Q: What does PBEsol give for Al1 Nb1 O8 Zr2 in #82?
A: The cell volume is 252.8 Å³ and the number of formula units Z is 2.

Q: What does HSE06 give for Au4 In5 Sn3 in #121?
A: The cell volume (24 atoms) is 584.0 Å³.

Task: estimate the PET-OMat-S (machine-learned potential) result for Au1 Cu2 Te6 in #162.
Answer: cell volume (Z = 1) 223.0 Å³

Task: estimate the PBEsol result for Cd1 Cs1 F6 Rb1 Zn1 in #216.
Answer: cell volume 631.1 Å³, number of formula units Z 4 and volume per atom 15.78 Å³

Q: What does r2SCAN give for Cu3 S3 Se1 Ta1 in #160?
A: The cell volume (hexagonal axes) is 508.7 Å³, the number of formula units Z is 3 and the volume per atom is 21.19 Å³.

Task: estimate the r2SCAN+rVV10 result for vanadium disulfide (VS2) in #166.
Answer: cell volume (hexagonal axes) 321.1 Å³ and number of formula units Z 6

Q: What does WC give for As5 Ga3 In2 in #44?
A: The cell volume is 507.8 Å³ and the number of formula units Z is 2.

Q: What does PBEsol give for Ti3Co4Zn in C2/m?
A: The cell volume (16 atoms) is 196.0 Å³.

Task: estimate the r2SCAN+rVV10 result for Mg1 P1 S2 Se1 in #12.
Answer: cell volume (Z = 4) 442.6 Å³

Q: What does r2SCAN give for rock-salt hafnium nitride?
A: The cell volume is 92.64 Å³ and the number of formula units Z is 4.

Q: What does r2SCAN give for InGa2Al2N5 in R3m?
A: The cell volume (hexagonal axes, 30 atoms) is 354.4 Å³.

Task: estimate the r2SCAN+U result for CaVP4O12 in C2/c.
Answer: cell volume (72 atoms) 946.8 Å³

Task: estimate the PBE result for B2 W3 in #127.
Answer: cell volume 116.4 Å³ and number of formula units Z 2

Q: What does PBEsol give for silver bismuth sulfide (AgBiS2) in #115?
A: The cell volume is 107.7 Å³ and the number of atoms in the cell is 4.

Q: What does PET-OMat-S (machine-learned potential) give for Al3 Ru3 Ti2 in #115?
A: The cell volume is 117.2 Å³ and the number of formula units Z is 1.

Task: estimate the r2SCAN+rVV10 result for K4SnSiSe6 in P1.
Answer: cell volume 376.2 Å³ and number of atoms in the cell 12

Task: estimate the PET-OMat-S (machine-learned potential) result for vacancy-ordered double perovskite Rb2SnCl6 in Fm-3m.
Answer: cell volume (36 atoms) 1141 Å³

Q: What does r2SCAN give for Cd1 Hg1 Se4 Tl4 in #10?
A: The cell volume is 311.3 Å³ and the number of formula units Z is 1.

Q: What does r2SCAN+rVV10+SOC give for tin monoxide (SnO) in #186?
A: The cell volume (8 atoms) is 132.4 Å³.

Task: estimate the optB88-vdW result for Pb3 Se1 Te5 Zn3 in #8.
Answer: cell volume (24 atoms) 805.1 Å³ and volume per atom 33.55 Å³

Q: What does r2SCAN give for Ba1 O6 S1 W1 in #143?
A: The cell volume is 141.1 Å³ and the number of formula units Z is 1.

Task: estimate the r2SCAN result for Cd3 Se5 Zn2 in #160.
Answer: cell volume (hexagonal axes) 790.9 Å³ and number of formula units Z 3

Q: What does WC give for 3R-copper aluminum oxide?
A: The cell volume (hexagonal axes) is 119.2 Å³ and the number of formula units Z is 3.

Q: What does PBEsol give for Mg1 Ti2 in #63?
A: The cell volume is 214.6 Å³, the number of atoms in the cell is 12 and the volume per atom is 17.88 Å³.